Computed values

triclinic Pd4Ge (P-1) by r²SCAN → bulk modulus 164 GPa
triclinic Li6Nb5WOF35(001) (P1) by r2SCAN+rVV10 → surface semilocal ionisation energy 10.22 eV, surface semilocal electron affinity 5.33 eV
rhombohedral BaCaAu4In2 (R-3m) by r²SCAN → field gradient Vzz (Ba) -7.26 ×10²¹ V/m², field gradient's asymmetry (Ba) 0.00, quadrupole coupling size (Ba) 41.4 MHz, highest NQR line (Ba) 20.7 MHz, field gradient Vzz (Ca) -0.65 ×10²¹ V/m², field gradient's asymmetry (Ca) 0.00
WSe2(0001) deposited on InGaN2(010) [wurtzite (10-10)] by r2SCAN+rVV10 → work of separation 0.642 J/m², shortest distance across 2.97 Å, interface dipole -0.539 eV
triclinic C6H11NSe5 (P1), at a pressure of 2 GPa by rVV10 → calculated smallest direct gap 1.206 eV
tetragonal Ba2MgAu3As4 (P-4m2) by r²SCAN → states at the Fermi level per eV per atom of its element (Ba 5d) 0.11, states at the Fermi level per eV per atom of its element (Au 5d) 0.11, states at the Fermi level per eV per atom of its element (As 4s) 0.020, states at the Fermi level per eV per atom of its element (As 4p) 0.29
yuanjiangite (AuSn) by Eliashberg theory (on r2SCAN's linear response, with PBEsol's spin-orbit correction) → Sommerfeld coefficient γ in r2SCAN, with any correction for spin-orbit coupling 2.40 mJ/(mol K²), superconducting temperature by anisotropic Eliashberg theory in r2SCAN, with any correction for spin-orbit coupling 0.9 K, electron-phonon coupling λ 0.55, superconducting temperature by isotropic Eliashberg theory 0.8 K, London penetration depth without defects in r2SCAN, with any correction for spin-orbit coupling 34 nm, coherence length without defects in r2SCAN, with any correction for spin-orbit coupling 1335 nm; vs observed: superconducting temperature 1.25 K (B8_1)
double perovskite Ca3WO6, V_{W} by r2SCAN with HSE06 band edges → unpaired electrons (charge +4) 2, unpaired electrons (charge +3) 1, unpaired electrons (charge +2) 0.00, unpaired electrons (charge 0) 0.00, unpaired electrons (charge -1) 1, unpaired electrons (charge -2) 0.00
triclinic Cu2ZnSnSe3S (P1) by r2SCAN+SOC → r2SCAN gap with the coupling 0.17 eV; vs observed: Cu2ZnSn(S0.25Se0.75)4 (alloy, kesterite, I-4): optical gap 1.1 eV (film, solar cell absorber, S/(S+Se) ratio by EDS, external quantum efficiency)
Ba2Sr5Bi3O2 (I4/mmm) by r2SCAN+rVV10 → quadrupole coupling size (O) 0.397 MHz, highest NQR line (O) 0.119 MHz
trigonal TlNpSnCl6 (P-31c) by r2SCAN+U → formation energy -1.7 eV per atom
NbPd2Au (Pmmn) by r²SCAN → interband ε2 (3 eV) 20, interband ε2 (5 eV) 8.5